Calculated properties

With r²SCAN, we obtain for WCo3 in I4/mmm an average interband ε₂ between 800 and 2500 nm of 40. With r²SCAN, we obtain for HfSnAs2 in P-6m2, no. 187 an average interband ε₂ between 800 and 2500 nm of 20. Calculations on ScRh2Al in P4/mmm with r²SCAN yield an average interband ε₂ between 800 and 2500 nm of 40. With r²SCAN, we obtain for Ni3Au2Al2 in R-3m, no. 166 an average interband ε₂ between 800 and 2500 nm of 28. With r²SCAN, we obtain for Zr5In2Ge2 in Cmce, no. 64 an average interband ε₂ between 800 and 2500 nm of 31. Calculations on Sc3MgC in P63/mmc, no. 194 with r²SCAN yield an average interband ε₂ between 800 and 2500 nm of 29. Calculations on Pd9Au2In in P4/mmm, no. 123 with r²SCAN yield an average interband ε₂ between 800 and 2500 nm of 45. With r²SCAN, we obtain for Sr3In2Sn3 in Cmcm an average interband ε₂ between 800 and 2500 nm of 26. With r²SCAN, we obtain for La2Ni4GeSi3 in P-4m2, no. 115 an average interband ε₂ between 800 and 2500 nm of 29. With r²SCAN, we obtain for HfNiPtZn in I-4m2, no. 119 an average interband ε₂ between 800 and 2500 nm of 37. With r²SCAN, we obtain for Cu3Ir3S8 in R-3m, no. 166 an average interband ε₂ between 800 and 2500 nm of 15. Calculations on Y8P3NSe3 in R-3m, no. 166 with r²SCAN yield an average interband ε₂ between 800 and 2500 nm of 12.